DFT results

Task: estimate the DFT (r2SCAN) result for FeMnSiTa (space group No. 216).
Answer: formation energy from the elements -0.31 eV/atom

Task: estimate the DFT (r2SCAN) result for Ba2O6VW (space group No. 225).
Answer: density ρ 7.63 g/cm3 and crystal binding energy relative to isolated atoms 6.29 eV/atom

Task: estimate the DFT (r2SCAN) result for ScNiAs (space group F-43m).
Answer: total magnetic moment per atom 0.00 μB per atom

Task: estimate the r2SCAN+rVV10 result for GeAsSe (space group Pnna) (remark: doubtful: it includes the strain energy of another functional's geometry).
Answer: formation energy from the elements -0.20 eV/atom

Task: estimate the DFT (r2SCAN) result for NbRhSb (space group F-43m).
Answer: density ρ 8.89 g/cm3, crystal binding energy relative to isolated atoms 5.25 eV/atom and density of states at the Fermi energy 0.63 per eV per atom

Task: estimate the PBEsol0 result for hexagonal GaN.
Answer: calculated lowest direct band-gap energy E_dir 3.680 eV
As measured, it has a band gap of 3.44 eV (2H, direct).

Q: What does DFT-PBEsol give for the (11-20) surface of KSr2AsI2 (space group P-6m2) (6.7 Å film)?
A: The ⟨dNN⟩ is 3.168 Å, the vertical distance between the film's topmost and bottommost nuclei is 4.965 Å and the closest atom–atom distance is 2.917 Å.

Q: What does PBE0@PBE give for Bi2CaO4 (space group No. 63)?
A: The calculated band gap Eg is 2.58 eV.

Q: What does r2SCAN+U give for HgMn3O6 (space group No. 10)?
A: The largest atomic magnetic moment is 2.87 μB, the saturation magnetization is 0.87 T, the magnitude of the spin polarisation of the Fermi-level density of states is 89 % and the magnetic energy difference ΔE = E_other − EFM (lowest-energy other order) is 8 meV per magnetic atom.

Task: estimate the DFT (LDA) result for a sheet of GeSe (+1.5% biaxial strain in its plane).
Answer: total energy per atom referenced to zero strain 3.802 meV atom⁻¹ and average in-plane stress σ2D (+ tensile, − compressive) 1.043 N/m

Task: estimate the r2SCAN+D4 result for Bi2Cl (space group C2/m).
Answer: total magnetic moment per atom 0.00 μB per atom

Q: What does HSE06@PBE give for Ge2Si3O10 (space group C2) (+1% biaxial strain in the (001) plane)?
A: The calculated band gap Eg is 6.24 eV.

Q: What does DFT (r2SCAN) give for LuRuSi (space group No. 62)?
A: The solar absorptance of a flat surface is 49 %, the negative of the ratio of the real to the imaginary part of the permittivity at 633 nm is 0.00, the reflectivity at 633 nm is 49 % and the visible light transmittance of a film 10 nm thick is 26 %.

Q: What does DFT (r2SCAN) give for CuKLa2S3Te (space group No. 160)?
A: The total magnetic moment per atom is 0.00 μB per atom.

Task: estimate the the Bethe-Salpeter equation (on r2SCAN's bands) result for F13KSb4 (space group No. 87).
Answer: total oscillator strength of the first bright excitonic transition 8.42 per nm³, exciton singlet–triplet splitting 1270.8 meV, oscillator strength of the first bright exciton along its strongest polarization direction 12.6 per nm³, lowest singlet exciton binding energy from the Bethe–Salpeter equation 1.504 eV and energy offset ΔE of the lowest optically bright exciton from the lowest singlet state 115 meV

Task: estimate the r2SCAN+rVV10 result for As2CsMnV (space group No. 66).
Answer: largest atomic magnetic moment 3.90 μB, saturation magnetization 0.00 T and magnetic energy difference ΔE = E_other − EFM (lowest-energy other order) -88 meV per magnetic atom

Task: estimate the rev-vdW-DF2 result for BrClPd (space group No. 2).
Answer: density ρ 4.84 g/cm3

Task: estimate the DFT (r2SCAN) result for CdF6HgSr (space group No. 174).
Answer: density ρ 7.33 g/cm3, signed distance to the hull of all other phases (positive above) 27 meV atom⁻¹ and crystal binding energy relative to isolated atoms 3.71 eV/atom

Q: What does DFT (r2SCAN) give for Na3ScCl6 (space group R-3)?
A: The density ρ is 2.13 g/cm3, the signed distance to the hull of all other phases (positive above) is 6 meV atom⁻¹ and the crystal binding energy relative to isolated atoms is 3.75 eV/atom.

Task: estimate the r2SCAN+rVV10 result for NaLuSi2O4(OH)4 (space group C2).
Answer: density ρ 4.41 g/cm3, signed distance to the hull of all other phases (positive above) 36 meV atom⁻¹ and crystal binding energy relative to isolated atoms 5.33 eV/atom

Q: What does DFT (r2SCAN) give for CMoTi (space group No. 156) (remark: without LO-TO splitting)?
A: The top zone-centre optical mode is 659 cm-1.

Task: estimate the DFT (r2SCAN) result for YbGaGe (space group P63/mmc).
Answer: density ρ 8.31 g/cm3, signed distance to the hull of all other phases (positive above) -28 meV atom⁻¹, crystal binding energy relative to isolated atoms 3.58 eV/atom and density of states at the Fermi energy 0.43 per eV per atom

Q: What does DFT (r2SCAN) give for AuBaBiTl2 (space group No. 63)?
A: The mean atomic volume is 32.0 A^3/atom.

Task: estimate the DFT (r2SCAN) result for AlGeSr (space group No. 187).
Answer: formation energy from the elements -0.56 eV/atom